Formula  Symmetry  System  Theory  Result
InAl₃P₄  #215  p-type transport  HSE06 + SOC  S at carrier concentration 1e+18 cm⁻³ and T = 900 K 738 uV/K; S at carrier concentration 1e+19 cm⁻³ and T = 900 K 540 uV/K; S at carrier concentration 1e+20 cm⁻³ and T = 900 K 343 uV/K; S at carrier concentration 1e+21 cm⁻³ and T = 900 K 159 uV/K
SrSnF4  P4/mmm  -  DFT-r2SCAN  energy spacing of the two uppermost valence bands 2.90 eV
K₂ZnSi₂O₆  #20  -  DFT-r2SCAN  low-frequency dielectric constant 7.5
cubic Sc₄C₃(110) covered by hexagonal Mg(101̄1)  -  -  r²SCAN+rVV10  minimum distance across the interface d_min 2.23 Å